Computed values

Calculations on monoclinic Pb5SnTe6 (C2/m, monoclinic) with DFT (LDA) yield a cell volume V of 774.5 Å³, a number of atoms in the cell of 24 and a volume per atom of 32.27 Å³. With DFT (PBEsol), we obtain for tetragonal Au2CuZn (P4/mmm, tetragonal) a cell volume V of 58.64 Å³ and a number of formula units Z of 1.